Computed values

Within PBEsol, In₅LiS₄Se₄ (space group P4̄2m, #111) is found to have an average volume per atom of 26 Å3/atom. Within PBEsol, Zn₄K₂Cs₂Sb₃P (space group Cm, #8) (+2.4% strain applied along the [001] axis) is found to have an average volume per atom of 32 Å3/atom. Zr₃Si₂ (space group P6₃mc, #186) (nonmagnetic calculation) was studied in r2SCAN, where its average volume per atom equals 19 Å3/atom. Within r2SCAN+rVV10, Sn₄AuAs₂ (space group P1̄, #2) is found to have an average volume per atom of 25 Å3/atom.